Calculated properties

RbK2PtO4 (I-4m2) by r2SCAN -> V/N 18.4 A^3/atom
Pd4Zn (Fdd2) by r2SCAN -> absorption cross section per unit volume of a small sphere in water from 400 to 700 nm 16 μm²/μm³, absorption cross section per unit volume of a small sphere in water from 700 to 1350 nm 4.3 μm²/μm³
Sc5AgAl4 (P4/mmm) by r2SCAN -> intraband plasma frequency 2.89 eV, root mean square (RMS) electron velocity on the Fermi surface 3.06 ×10⁵ m/s, resistivity–mean free path product (ρλ) 22.2 ×10⁻¹⁶ Ω m², lowest Drude plasma frequency 1.78 eV, largest intraband plasma frequency 3.31 eV, best-axis ρλ 16.7 ×10⁻¹⁶ Ω m²
Cu6AuGe2 (P-62m) by r2SCAN -> first-neighbor distance r(Cu–Ge) 2.44 Å, nearest-neighbour Cu–Cu distance 2.62 Å, first-neighbor distance r(Cu–Au) 2.64 Å
Ti2Ta5 (R-3m), in the Ti2Mo5 lattice by r2SCAN -> DOS within ~0.2 eV of EF 1.385 states/eV per atom
La4Sc4Ge4CN (Cmmm) by PET-OMAD-S (machine-learned potential) -> bulk modulus K 68 GPa
SrPbGeO4 (P2_12_12_1) by r2SCAN shifted to the HSE06 gap -> refractive index at 589 nm for light polarized along a 2.02, refractive index nb at 589 nm 2.02, n (E ∥ c, λ = 589 nm) 2.03
baddeleyite-type hafnium oxide, lanthanum atom occupying a hafnium lattice site next to hydrogen in an interstitial position by PBE0 (remark: the host may rearrange around La_Hf–H_i(+2)) -> (+1/+2) thermodynamic transition level above the valence band edge 0.63 eV
MgB2C2 (P-31m) by PBEsol -> magnetization M 0.00 μB/atom
Sr2Sb2O4BrCl (Pm) by HSE06+BSE -> exciton binding energy (lowest direct state) 0.667 eV, n at 589 nm including e–h interaction 2.141
BaIrSn3 (I4mm), 193Ir Mössbauer effect by r2SCAN -> Ir Mössbauer isomer shift with respect to iridium metal -0.42 mm/s
NiCu3Al (R3m) by PBEsol -> DOS within ~0.2 eV of EF 0.546 states/eV per atom, Voigt–Reuss–Hill shear modulus 60.90 GPa, Hill-averaged Young's modulus 161.7 GPa, elastic constant C11 247.8 GPa, elastic constant C12 117.7 GPa, elastic constant C13 97.22 GPa
ThHfN2Se (P2_1/m) by r2SCAN -> mean Bader atomic volume of thorium 20.1 Å^3, mean Bader atomic volume of hafnium 13.0 Å^3, mean Bader atomic volume of nitrogen 15.4 Å^3, mean Bader atomic volume of selenium 38.0 Å^3
Sc3Hf5N8 (R-3m) by r2SCAN -> maximum phonon wavenumber 566 cm⁻¹, average phonon wavenumber 346 cm⁻¹, Debye temperature from the first moment of the phonon density of states 664 K, max. phononic bandgap width 140 cm⁻¹, zero-point energy 64.3 meV/atom, specific heat at constant volume at 298 K 0.272 J/g·K
RaNb2O6 (P21/c) by r2SCAN -> one-dimensional r.m.s. amplitude of vibration of radium atoms at 298 K 0.108 Å, one-dimensional r.m.s. amplitude of vibration of niobium atoms at 298 K 0.063 Å, one-dimensional r.m.s. amplitude of vibration of oxygen atoms at 298 K 0.093 Å
Y2InSe (Cmcm) by r2SCAN+rVV10 -> zz component of the In electric-field-gradient tensor in its principal axis system -8.34 ×10²¹ V/m², asymmetry parameter of the electric field gradient at In 0.49, size of the In NMR quadrupolar coupling CQ 156 MHz, position of the highest-frequency peak in the indium NQR spectrum 25.4 MHz, zz component of the Se electric-field-gradient tensor in its principal axis system -7.12 ×10²¹ V/m², asymmetry parameter of the electric field gradient at Se 0.15
Na2ZnRh2O6 (C2/m) by r2SCAN -> zz component of the Na electric-field-gradient tensor in its principal axis system -0.86 ×10²¹ V/m², asymmetry parameter of the electric field gradient at Na 0.31, size of the Na NMR quadrupolar coupling CQ 2.17 MHz, position of the highest-frequency peak in the sodium NQR spectrum 1.10 MHz, zz component of the Zn electric-field-gradient tensor in its principal axis system -5.48 ×10²¹ V/m², asymmetry parameter of the electric field gradient at Zn 0.61
TiAg7Cd3Al3B4 (P3m1), spin-orbit: if heavy by phonons alone in r2SCAN, at 300 K -> resistivity due to phonon scattering at 300 K, calculated with the r2SCAN functional and any correction for spin-orbit interaction 16.16 μΩ-cm, electron mean free path λ at 300 K (r2SCAN, with any SOC correction) 12.2 nm
CeU2O6 (P-3m1) by r2SCAN+U -> calculated band gap of the insulating spin channel 4.04 eV
Sc2InAl5 (Amm2) by r2SCAN -> imaginary part of the interband dielectric function at 0.5 eV 40, imaginary part of the interband dielectric function at 0.75 eV 51, imaginary part of the interband dielectric function at 1 eV 37, imaginary part of the interband dielectric function at 1.25 eV 34, imaginary part of the interband dielectric function at 1.5 eV 33, imaginary part of the interband dielectric function at 2 eV 27
amorphous In–Ga–Zn–O (14.3 at.% In, 14.3 at.% Ga, 14.3 at.% Zn and 57.1 at.% O), Te incorporated on the Ga site, ⟨…⟩ over sites by r2SCAN (remark: the same calculation in HSE06 failed its lab check; a learned potential made the glass; only 3 of 6 sites gave a value) -> (0/+1) thermodynamic transition level above the valence band edge 2.73 eV
Cs2SnGeBr6 (Fm-3m) by r2SCAN+rVV10 -> 5p-projected electron count per Cs site in the occupied bands 6.0, band center ε_5p − E_VBM of occupied Cs states -9.28 eV, 5s-projected electron count per Sn site in the occupied bands 1.9, band center ε_5s − E_VBM of occupied Sn states -6.51 eV, 5p-projected electron count per Sn site in the occupied bands 1.6, 4s-projected electron count per Ge site in the occupied bands 1.9
BaPdAuGaSn (P4/nmm), 119Sn Mössbauer effect by r2SCAN -> isomer shift at Sn nuclei (CaSnO3 or SnO2 standard) 2.26 mm/s, QS(Sn) 1.18 mm/s, zz component of the Sn electric-field-gradient tensor in its principal axis system -14.2 ×10²¹ V/m², asymmetry parameter of the electric field gradient at Sn 0.00
Y2HgAl (P4/mmm) by PET-OMat-S (machine-learned potential) -> elastic constant C44 49.91 GPa, Poisson's ratio νH in the Hill approximation 0.285, polycrystalline longitudinal sound velocity 3.929 km s⁻¹, polycrystalline shear wave velocity 2.154 km s⁻¹, θD from elastic constants 245.5 K